DFT results

| crystal | symmetry | case | method | remark | result |
|---|---|---|---|---|---|
| LaBi3 | Pm-3m, no. 221 | - | r2SCAN+rVV10 | - | C11 66.9 GPa; C12 54.9 GPa; C44 25.3 GPa |
| stannite copper magnesium tin sulfide | - | vanadium on the Sn site | r2SCAN with HSE06 band edges | - | unpaired electron count at charge +1 0.00; unpaired electron count at charge 0 1; unpaired electron count at charge -1 2 |
| Hf2Rh6C | Fm-3m, no. 225 | (111) slab, thickness t = 18.3 Å | r2SCAN+rVV10+SOC | - | N(E) within ~0.2 eV of EF 0.811 states/eV per atom |
| SrIrSi2 | Cmcm | - | r2SCAN meta-GGA | - | avg. Bader vol. (Sr) 17.4 Å^3; avg. Bader vol. (Ir) 26.1 Å^3; avg. Bader vol. (Si) 17.5 Å^3 |
| MoPt4 | R-3m, no. 166 | - | PBEsol+DMFT | - | largest long-lived d-shell local moment in the paramagnetic state 0.118 Bohr magnetons; largest instantaneous d-shell moment m_inst 1.773 Bohr magnetons; quasiparticle mass renormalisation 1.030 |
| terbium monosulfide (TbS) | Fm-3m, no. 225 | - | r2SCAN meta-GGA | metallic, and in good metals electrons carry most of the heat | Pugh's ratio B/G 2.17; compressional wave velocity 4.75 km/s; sound velocity vT (shear mode) 2.54 km/s; mean acoustic wave velocity 2.83 km/s; T_Debye 305 K; κ_min 0.71 W m-1 K-1 |
| LaZn2AlGe | P4/nmm | - | r2SCAN meta-GGA | - | Im ε_inter at ħω = 0.5 eV 60; Im ε_inter at ħω = 0.75 eV 30; Im ε_inter at ħω = 1 eV 38; Im ε_inter at ħω = 1.25 eV 36; Im ε_inter at ħω = 1.5 eV 27; Im ε_inter at ħω = 2 eV 23 |
| Co2NbGe2 | P4/mbm, no. 127 | - | DFT (PBEsol) | - | single-crystal elastic constant C44 58.88 GPa; VRH Poisson's ratio 0.317; polycrystalline longitudinal sound velocity 5.920 km/s; transverse acoustic velocity vT in polycrystalline form 3.065 km/s; Debye temperature from elastic constants 435.1 K |
| Ba16Nb5N19 | P-1, no. 2 | - | r2SCAN meta-GGA | - | calculated Eg 2.18 eV |
| barium magnesium carbonate (BaMg(CO3)2) | R-3c, no. 167 | Tb on the Ba site | r2SCAN with HSE06 band edges | further charges may be stable; 4f levels left out | (3-/2-) charge transition level above the VBM 5.57 eV; (3-/2-) charge transition level below the CBM 0.71 eV |
| Y6As2P3Te | C2/m, no. 12 | - | r2SCAN meta-GGA | - | enthalpy of formation -1.83 eV per atom |
| hexagonal Ni3In | - | - | DFT-LDA | - | magnetization M 0.07 Bohr magnetons per atom |